First-principles data

Crystal; Symmetry; Theory; Result; experimental value
MnNiRuAl; F-43m; DFT (r2SCAN); "shear modulus 105 GPa; elastic modulus (E) 266 GPa; Poisson ratio (ν) 0.27; crystal density 7.91 g/cm3; bulk modulus −V(∂P/∂V) 192 GPa; universal elastic anisotropy index 0.43"; -
Ti₄Ni₅Zn; P4/mmm; DFT (r2SCAN); "shear modulus 36.0 GPa; elastic modulus (E) 101 GPa; Poisson ratio (ν) 0.40; crystal density 7.03 g/cm3; bulk modulus −V(∂P/∂V) 172 GPa; universal elastic anisotropy index 2.6"; -
Ba4As2P; I-42d; r2SCAN+rVV10; "shear modulus 14.6 GPa; elastic modulus (E) 38.6 GPa; Poisson ratio (ν) 0.32; crystal density 5.08 g/cm3; bulk modulus −V(∂P/∂V) 35.7 GPa; universal elastic anisotropy index 0.74"; -
SO2; Aea2; r2SCAN+rVV10; "shear modulus 6 GPa; elastic modulus (E) 16 GPa"; -
Li4Pr3Ge4; Immm; DFT (r2SCAN); "shear modulus 46.6 GPa; elastic modulus (E) 111 GPa; Poisson ratio (ν) 0.19; crystal density 5.41 g/cm3; bulk modulus −V(∂P/∂V) 59.4 GPa; universal elastic anisotropy index 0.35"; -
CsMgBr₃; P6₃/mmc; r2SCAN+rVV10; "shear modulus 8.2 GPa; elastic modulus (E) 21.4 GPa; Poisson ratio (ν) 0.30; crystal density 4.14 g/cm3; bulk modulus −V(∂P/∂V) 18.2 GPa; universal elastic anisotropy index 3.2"; -
Fe₂(CO₃)₃; R3; r2SCAN+U; "shear modulus 29.3 GPa; elastic modulus (E) 75.2 GPa; Poisson ratio (ν) 0.28; crystal density 2.91 g/cm3; bulk modulus −V(∂P/∂V) 58.1 GPa; universal elastic anisotropy index 0.40"; -
PdAu₆Al₂; C2/m; DFT (r2SCAN); "shear modulus 25.9 GPa; elastic modulus (E) 72.8 GPa; Poisson ratio (ν) 0.41; crystal density 14.7 g/cm3; bulk modulus −V(∂P/∂V) 131 GPa; universal elastic anisotropy index 1.6"; -
Ti₃CuC; Cmcm; DFT (r2SCAN); "shear modulus 83.9 GPa; elastic modulus (E) 214 GPa; Poisson ratio (ν) 0.28; crystal density 5.38 g/cm3; bulk modulus −V(∂P/∂V) 158 GPa; universal elastic anisotropy index 0.21"; -
Sc₂Co; I4/mcm; DFT (r2SCAN); "shear modulus 12 GPa; elastic modulus (E) 35 GPa"; -
La₃Sb₂Se; P-3m1; r2SCAN+rVV10; "shear modulus 35.2 GPa; elastic modulus (E) 88.9 GPa; Poisson ratio (ν) 0.26; crystal density 6.29 g/cm3; bulk modulus −V(∂P/∂V) 62.2 GPa; universal elastic anisotropy index 1.7"; -
YPt₆Al; P4/mmm; DFT (r2SCAN); "shear modulus 72.3 GPa; elastic modulus (E) 195 GPa; Poisson ratio (ν) 0.35; crystal density 16.7 g/cm3; bulk modulus −V(∂P/∂V) 211 GPa; universal elastic anisotropy index 0.46"; -
Zr₂TiO₆; Pbcn; DFT (r2SCAN); "shear modulus 76 GPa; elastic modulus (E) 200 GPa"; -
Pd₃Cu₄Au; P4/mmm; DFT (r2SCAN); "shear modulus 42.9 GPa; elastic modulus (E) 119 GPa; Poisson ratio (ν) 0.38; crystal density 11.8 g/cm3; bulk modulus −V(∂P/∂V) 170 GPa; universal elastic anisotropy index 11"; -
Ti₅Ga₃O; P6₃/mcm; DFT (PBEsol); "shear modulus 95 GPa; elastic modulus (E) 234 GPa"; -
PoO₂; Fm-3m; DFT (r2SCAN); "shear modulus 83.3 GPa; elastic modulus (E) 217 GPa; Poisson ratio (ν) 0.30; crystal density 9.87 g/cm3; bulk modulus −V(∂P/∂V) 185 GPa; universal elastic anisotropy index 0.70"; density 8.9 g/cm³